Cs₃HoSc₂Te₆ (space group C2/m, monoclinic) by r2SCAN+rVV10 -> hole mass (along a) 0.34 m_e, hole mass (along b) 0.34 m_e, hole mass (normal to the ab plane) 3.0 m_e
Na₂AgAs (space group Cmcm, orthorhombic) by r2SCAN -> hole mass (along c) 0.35 m_e, hole mass (along a) 0.80 m_e, hole mass (along b) 1.4 m_e
Sr₂ZnBiAs (space group P2₁/m, monoclinic) by r2SCAN+rVV10 -> hole mass (along b) 0.054 m_e, hole mass (at 7° from the normal to the ab plane) 0.62 m_e, hole mass (at 7° from a) 0.78 m_e
Na₂PtTe₂ (space group Cmc2₁, orthorhombic) by r2SCAN+rVV10 -> hole mass (along c) 0.56 m_e, hole mass (along b) 1.3 m_e, hole mass (along a) 1.5 m_e
MnNb(PO₄)₂ (space group P2₁/m, monoclinic) by r2SCAN+U -> hole mass (along a) 4.5 m_e, hole mass (normal to the ab plane) 14 m_e, hole mass (along b) 21 m_e
lishizhenite (ZnFe₂(SO₄)₄·14H₂O) by r2SCAN+U+rVV10 -> hole mass (at 9° from the normal to the bc plane) 5.0 m_e, hole mass (at 9° from b) 15 m_e
InSe₂ (space group C2/m, monoclinic) by r2SCAN+rVV10 -> hole mass (along b) 0.22 m_e, hole mass (along c) 1.1 m_e, hole mass (normal to the bc plane) 10 m_e
KBaPuO4 (space group I4mm) by r2SCAN -> hole mass (in the ab plane) 3.0 m_e, hole mass (along c) 27 m_e
C₁₄H₁₂FNO₂ (space group Pc, monoclinic) by r2SCAN+rVV10 -> hole mass (along c) 5.6 m_e, hole mass (along b) 26 m_e
Tl₂HgSnBr₄ (space group C2/m, monoclinic) by r2SCAN+rVV10 -> hole mass (at 9° from c) 0.47 m_e, hole mass (along b) 0.85 m_e, hole mass (at 9° from the normal to the bc plane) 2.2 m_e
C₁₁H₁₀Cl₄N₂Pd (space group P1̄, triclinic) by r2SCAN+rVV10 -> hole mass (along [10−1]) 3.1 m_e, hole mass (at 7° from [1−11]) 28 m_e
Pu₂Cl₃F₂ (space group C2/m, monoclinic) by r2SCAN -> hole mass (at 24° from [101]) 14 m_e